First-principles data

1. tetragonal BiZn$_{2}$Pd$_{5}$Ca$_{2}$ (#127): r2SCAN number of 4d electrons per palladium atom in filled states 9.6, mean energy of the filled palladium 4d states measured from the Fermi level -3.15 eV, number of 3d electrons per zinc atom in filled states 10, mean energy of the filled zinc 3d states measured from the Fermi level -7.69 eV, number of 6s electrons per bismuth atom in filled states 1.8, mean energy of the filled bismuth 6s states measured from the Fermi level -11.24 eV
2. BaSrMnSe3 (Pnma): r²SCAN+rVV10 Ba RMS displacement per axis at 298 K 0.102 Å, Sr RMS displacement per axis at 298 K 0.115 Å, Mn RMS displacement per axis at 298 K 0.106 Å, Se RMS displacement per axis at 298 K 0.105 Å
3. La4PdPt2 (C2/m): r2SCAN unscreened Drude plasma energy 2.85 eV, lowest of the three principal unscreened plasma energies 2.66 eV, energy of the lowest plasmon mode 10.71 eV, localised surface plasmon Q factor (−ε$_{1}$/ε$_{2}$) for 633 nm light 0.21, solar absorptance α$_{s}$ (opaque) 44 %, VLT (10 nm film) 35 %
4. CaCuGe2O6 (P21/c), at 600 K: r2SCAN median free path ℓ of the phonons that carry heat 9.6 nm, median v$_{g}$ (heat carriers) 2.9 km/s, thermal-conductivity-weighted median phonon lifetime 2.9 ps
5. orthorhombic V$_{2}$WTaS$_{8}$ (#25): HSEsol calculated band-gap energy 0.00 eV
6. monoclinic SnLiF$_{5}$ (#15): derived from the RPA on formation and cohesion (on r²SCAN's orbitals) RPA formation energy per F atom -3.90 eV
7. triclinic VNIF$_{3}$ (#2): rVV10 heat of formation -1.84 eV atom⁻¹
8. anhydrite (anhydrous calcium sulfate), CB electrons: r²SCAN+SOC highest power factor normalised by the relaxation time at 300 K 3.0 ×10¹⁰ W/(m K² s), highest power factor normalised by the relaxation time at 600 K 8.3 ×10¹⁰ W/(m K² s), highest power factor normalised by the relaxation time at 900 K 15 ×10¹⁰ W/(m K² s)